First-principles data

| crystal | space group | theory | remark | result |
|---|---|---|---|---|
| CdIn₄P₄S | R3m, no. 160 | r2SCAN+rVV10 and r2SCAN | signs depend on the cell's orientation | piezoelectric strain coefficient d15 -2.2 pC/N; piezoelectric strain coefficient d22 -0.9 pC/N; piezoelectric strain coefficient d31 -0.7 pC/N; piezoelectric strain coefficient d33 1.8 pC/N |
| cristobalite-type BAsO₄ | - | r2SCAN | signs depend on the cell's orientation | piezoelectric strain coefficient d14 1.5 pC/N; piezoelectric strain coefficient d15 3.0 pC/N; piezoelectric strain coefficient d31 2.9 pC/N; piezoelectric strain coefficient d36 10.2 pC/N |
| Cu₂In₂SiS₆ | Cc, no. 9 | r2SCAN | signs depend on the cell's orientation | piezoelectric strain coefficient d11 -2.6 pC/N; piezoelectric strain coefficient d12 -1.6 pC/N; piezoelectric strain coefficient d13 0.7 pC/N; piezoelectric strain coefficient d15 0.8 pC/N; piezoelectric strain coefficient d24 8.0 pC/N; piezoelectric strain coefficient d26 -7.6 pC/N |
| lanthanum titanium tantalum oxide (LaTiTaO₆) | Pna2₁, no. 33 | r2SCAN | signs depend on the cell's orientation | piezoelectric strain coefficient d15 2.7 pC/N; piezoelectric strain coefficient d24 -0.6 pC/N; piezoelectric strain coefficient d31 -0.6 pC/N; piezoelectric strain coefficient d32 -4.3 pC/N; piezoelectric strain coefficient d33 10.9 pC/N |
| gold tin sulfide (Au₂SnS₃) | Cmc2₁, no. 36 | r2SCAN+rVV10 and r2SCAN | signs depend on the cell's orientation | piezoelectric strain coefficient d15 -4.4 pC/N; piezoelectric strain coefficient d24 -3.3 pC/N; piezoelectric strain coefficient d31 -0.3 pC/N; piezoelectric strain coefficient d32 -8.2 pC/N; piezoelectric strain coefficient d33 9.9 pC/N |
| zinc titanium oxide (Zn₂TiO₄) | P4₃22, no. 95 | r2SCAN | signs depend on the cell's orientation | piezoelectric strain coefficient d14 -0.3 pC/N |
| Na2O2 | P-62m | r2SCAN | signs depend on the cell's orientation | piezoelectric strain coefficient d11 -2.4 pC/N |
| BaFe₂O(BO₃)₂ | R32, no. 155 | r2SCAN+U and HSE06 | signs depend on the cell's orientation | piezoelectric strain coefficient d11 4.6 pC/N; piezoelectric strain coefficient d14 -19.6 pC/N |
| MgZn3W4O16 | P2 | r2SCAN | signs depend on the cell's orientation | piezoelectric strain coefficient d34 -4.4 pC/N; piezoelectric strain coefficient d36 -3.1 pC/N |
| cobalt scandium tin oxide (Co₂ScSnO₆) | R3, no. 146 | r2SCAN+U and HSE06 | signs depend on the cell's orientation | piezoelectric strain coefficient d11 0.1 pC/N; piezoelectric strain coefficient d14 -0.8 pC/N; piezoelectric strain coefficient d15 1.0 pC/N; piezoelectric strain coefficient d22 1.9 pC/N; piezoelectric strain coefficient d31 0.2 pC/N; piezoelectric strain coefficient d33 -4.3 pC/N |
| Y₂P₄O₁₃ | C222₁, no. 20 | r2SCAN | signs depend on the cell's orientation | piezoelectric strain coefficient d14 -0.1 pC/N; piezoelectric strain coefficient d25 0.1 pC/N; piezoelectric strain coefficient d36 -0.2 pC/N |
| InPS₄ | I4̄, no. 82 | r2SCAN | signs depend on the cell's orientation | piezoelectric strain coefficient d14 -1.6 pC/N; piezoelectric strain coefficient d15 -1.3 pC/N; piezoelectric strain coefficient d31 -5.9 pC/N; piezoelectric strain coefficient d36 -16.2 pC/N |